{"formula": "trigonal Sr₂Cd₃P", "sg": "P3̄m1, trigonal", "xc": "r²SCAN", "cell volume V (Z = 1) [Å³]": 182.2}
{"formula": "hexagonal BaAu₂Si", "sg": "P6₃/mmc, hexagonal", "xc": "PBEsol", "cell volume V (Z = 2) [Å³]": 191.5, "volume per atom [Å³]": 23.94}